Calculated properties

According to r²SCAN, Ga5Zn2Ag4 in C2/m, #12 has an E_hull of 69 meV atom⁻¹, a cohesive energy per atom of 2.56 eV per atom, a Fermi-level density of states of 0.28 per eV per atom, a band-structure Sommerfeld coefficient γ_band of 7.3 mJ/(mol K²) and a calculated density of 8.25 g/cm^3. At the r2SCAN, harmonic level, Au4Cd in I4/m shows a phonon entropy at 298 K calculated with r2SCAN of 255.5 J/(mol K), a highest zone-centre mode frequency from r²SCAN, neglecting LO–TO splitting of 129 cm-1, a most negative vibrational frequency with the r2SCAN meta-GGA (0 if all frequencies are real) of 0 cm-1, a lowest zone-center optical phonon frequency from r2SCAN (imaginary modes shown as negative) of 60 cm-1, a centre of gravity of the r²SCAN vibrational density of states of 81 cm-1 and a r2SCAN zero-point vibrational energy of 15.0 meV atom⁻¹. At the PBEsol+DMFT level, antiperovskite InCo3N shows a coefficient of the T-linear term in the electronic heat capacity of 35.705 mJ/(mol K²). According to r²SCAN, CuMoO3F2 in P21/m has a constant-volume heat capacity at 50 K of 25.2 J/(mol K), a constant-volume heat capacity at 100 K of 61.6 J/(mol K), a constant-volume heat capacity at 200 K of 111.3 J/(mol K), a constant-volume heat capacity at 298 K of 135.1 J/(mol K), a constant-volume heat capacity at 600 K of 161.0 J/(mol K) and a constant-volume heat capacity at 1000 K of 169.4 J/(mol K).